Simulation summary

- Al1 Li1 S6 V2 in No. 5: r2SCAN+rVV10 volume of the unit cell (Z = 2) 406.2 Å³
- AgZnInTe3 in P1: DFT-PBEsol volume of the unit cell (6 atoms) 187.3 Å³, volume per atom 31.22 Å³
- Rh2Al3In3 in Pmc21: DFT-PBEsol volume of the unit cell 288.6 Å³, number of formula units Z 2
- Bi1 Lu1 O4 in No. 15: SevenNet-l3i5 (machine-learned potential) volume of the unit cell (24 atoms) 312.5 Å³
- K2TaPO6 in Fm-3m: PET-OMAD-S (machine-learned potential) volume of the unit cell (40 atoms) 419.1 Å³
- Ag1 Cl6 Li1 Pu1 in No. 163: r2SCAN+rVV10 volume of the unit cell (Z = 2) 435.8 Å³
- Ag2CuSn in P21/m: DFT-PBEsol volume of the unit cell (8 atoms) 134.3 Å³, volume per atom 16.78 Å³
- Sc3LiAl2 in P4/mmm: PBE0 volume of the unit cell 119.0 Å³, number of atoms in the cell 6
- PdSeO4 in C2/c: r2SCAN+rVV10 volume of the unit cell (24 atoms) 336.5 Å³
- Hf1 O6 Pb2 Ru1 in No. 107: MACE-MPA-0 (machine-learned potential) volume of the unit cell (20 atoms) 271.5 Å³
- Ag2 Cd1 Se3 Sn1 Te1 in No. 8: MACE-MPA-0+D3(BJ) (machine-learned potential) volume of the unit cell 463.7 Å³, number of formula units Z 2
- C3 Mo1 W2 in No. 187: DFT-PBE volume of the unit cell 62.89 Å³, number of formula units Z 1
- NaH in Fm-3m: DFT-PBEsol volume of the unit cell 110.0 Å³, number of atoms in the cell 8, volume per atom 13.75 Å³
- Ag3 Au5 Ti6 in No. 38: DFT-PBEsol volume of the unit cell 459.7 Å³, number of formula units Z 2
- Ca1 O2 Zn1 in No. 160: rigid-ion Morse (force field) volume of the unit cell (hexagonal axes, 12 atoms) 178.8 Å³
- Ga9 La2 Ru3 in No. 63: DFT-r2SCAN volume of the unit cell 983.9 Å³, number of atoms in the cell 56, volume per atom 17.57 Å³
- Pd2 Te1 in No. 194: PET-MAD-S 1.6 (machine-learned potential) volume of the unit cell (Z = 2) 118.3 Å³, volume per atom 19.72 Å³
- Cd5 Mg1 S4 Te2 in No. 156: MACE-MPA-0 (machine-learned potential) volume of the unit cell 348.8 Å³, number of atoms in the cell 12, volume per atom 29.06 Å³
- ordered Mg₀.₅Cd₀.₅SiSb₂ in No. 82: r2SCAN+rVV10 volume of the unit cell 480.5 Å³, number of atoms in the cell 16
- LaRu2Zn3 in P6/mmm: DFT-r2SCAN volume of the unit cell (6 atoms) 102.7 Å³
- NaGaIn2Cl6 in R-3: optB88-vdW volume of the unit cell (hexagonal axes) 770.7 Å³, number of atoms in the cell 30
- double perovskite Ba₂NiWO₆: DFT-PBEsol volume of the unit cell 513.8 Å³, number of formula units Z 4
- cubic HfO2 in Fm-3m: SevenNet-l3i5 (machine-learned potential) volume of the unit cell (12 atoms) 130.8 Å³
- Be1 Cu1 I1 Se1 in No. 115: r2SCAN+rVV10 volume of the unit cell (Z = 2) 173.5 Å³